| formula | symmetry | functional | result |
|---|---|---|---|
| In3SbTe2 | I4/mmm, #139 | DFT-r2SCAN | unit cell volume (12 atoms) 352.5 Å³; volume per atom 29.37 Å³ |
| LuAgMo2O8 | P-3m1, #164 | DFT-HSE06 | unit cell volume 202.7 Å³; number of atoms in the cell 12 |